Simulation summary

Th3P4-type La3S4 was studied in r²SCAN, where its B_0 equals 79 GPa. Measurements on it find a bulk modulus of 74 GPa.
Within r²SCAN, intermetallic ScAuZn11 [C2/m] is found to have a resistivity–mean free path product along the worst axis of 16.5 ×10⁻¹⁶ Ω m².
intermetallic CoRh2Ir [I4/mmm] was studied in r²SCAN, where its V_zz(Co) equals 3.26 ×10²¹ V/m², its unsigned quadrupole coupling constant (QCC) of Co equals 33.1 MHz, its highest-frequency Co NQR line equals 7.07 MHz and its V_zz(Rh) equals 0.90 ×10²¹ V/m².
Ra4AsI5 [Immm] was studied in r²SCAN+rVV10, where its d_NN(Ra–As) equals 3.40 Å and its d_NN(Ra–I) equals 3.50 Å.
Pd2InF8 (palladium indium fluoride) [C2/m] (uniaxially strained by +1% along [010]) was studied in r²SCAN, where its computed band gap equals 0.00 eV.
Within r²SCAN, intermetallic Ca5CuZn4 [P4/mmm] is found to have a computed band gap of 0.00 eV.
Ca5YS6 [C2/m] was studied in r²SCAN, where its imaginary part of the interband dielectric function at 3 eV equals 0.09 and its imaginary part of the interband dielectric function at 5 eV equals 3.9.
intermetallic IrPt3 [I4/mmm] was studied in DFT-LDA (remark: doubtful: it includes the strain energy of another functional's geometry), where its enthalpy of formation equals 0.09 eV atom⁻¹.